Computed values

Crystal, Symmetry, Method, Net moment [μB per atom]
Tl2VF6, Immm, r2SCAN+U, 0.1